DFT results

| Compound | Symmetry | Case | Method | Remark | Result |
|---|---|---|---|---|---|
| cubic MnNpF6 | Fm-3m, cubic | - | r²SCAN+U shifted to the HSE06 gap | - | onset of direct absorption at 10 per μm 4.17 eV; direct absorption at 589 nm 0.00 per μm; efficiency of an ideal solar cell 0.5 μm thick by direct absorption 0.0 % |
| Nb3Cr3C | Fd-3m | - | r²SCAN | - | field gradient Vzz (Nb) -7.15 ×10²¹ V/m²; field gradient's asymmetry (Nb) 0.48; quadrupole coupling size (Nb) 55.4 MHz; highest NQR line (Nb) 9.05 MHz; field gradient Vzz (C) -0.01 ×10²¹ V/m² |
| GdRhPt | Imma | - | r²SCAN | - | mean Bader basin volume (Gd) 16.4 Å³; mean Bader basin volume (Rh) 18.1 Å³; mean Bader basin volume (Pt) 20.3 Å³ |
| InAs0.5P0.5/InP on InAs0.25P0.75(001) | - | - | HSE06+SOC | - | electron barrier from the first layer into the second 0.228 eV; hole barrier from the first layer into the second 0.242 eV; computed first layer's gap 0.825 eV; computed second layer's gap 1.295 eV |
| trigonal Rb3Ac(BO3)2 | P-3m1, trigonal | - | r²SCAN | - | field gradient Vzz (Ac) -5.41 ×10²¹ V/m²; field gradient's asymmetry (Ac) 0.00; field gradient Vzz (B) 2.67 ×10²¹ V/m²; field gradient's asymmetry (B) 0.00; quadrupole coupling size (B) 2.62 MHz; highest NQR line (B) 1.31 MHz |
| hexagonal Ti4PN2S | P-6m2, hexagonal | - | MACE-MPA-0 (machine-learned potential) | - | lowest optical phonon at the zone centre (negative if imaginary) 121.5 cm⁻¹ |
| monoclinic Y4AgSeS2 | P2/m, monoclinic | - | r²SCAN | - | bulk modulus 82 GPa |
| monoclinic ReO3Cl | P21/c, monoclinic | - | r²SCAN+rVV10 shifted to the HSE06 gap | - | refractive index at 589 nm (at 19° from a) 2.03; refractive index at 589 nm (along b) 2.05; refractive index at 589 nm (at 52° from c) 2.06 |
| Rb2TlInO4 | P2/m | +2% biaxial strain in the (010) plane, other dimensions held | PBEsol | - | lowest optical phonon at the zone centre (negative if imaginary) 64.63 cm⁻¹ |
| amorphous 54.8HfO2·26.9ZrO2·7.5Al2O3·10.8TiO2 | - | - | r²SCAN+rVV10 | a learned potential made the glass; this method failed its lab check; its conductivities tend to be low | Allen-Feldman thermal conductivity at 300 K 0.911 W/(m K); thermal diffusivity at 300 K 0.352 mm²/s |
| Ge2Sb2Te5 (0001) on CaZnF4 (001) | - | - | r²SCAN+rVV10 | - | work of separation 0.265 J/m²; shortest distance across 3.14 Å; interface dipole -0.0222 eV |
| Ta3Nb6Rh | P21/m | - | r²SCAN | - | formation energy -0.12 eV/atom |
| HgAl2Te4 | I-4 | - | r²SCAN+rVV10 | - | hole mass (in the ab plane) 0.62 m_e; hole mass (along c) 0.66 m_e |
| C6H8O5 | P2/c | - | HSE06 | - | computed band gap 3.90 eV |
| tetragonal MgCuAg2 | I-4m2, tetragonal | - | r²SCAN | - | electrons per atom (filled shells, Cu 3d) 9.8; band centre from the Fermi level (filled shells, Cu 3d) -2.69 eV; electrons per atom (filled shells, Ag 4d) 9.9; band centre from the Fermi level (filled shells, Ag 4d) -5.27 eV |
| Co5Ir | P-62m | - | r²SCAN | - | interband ε2 (0.5 eV) 65; interband ε2 (0.75 eV) 34; interband ε2 (1 eV) 33; interband ε2 (1.25 eV) 44; interband ε2 (1.5 eV) 49; interband ε2 (2 eV) 39 |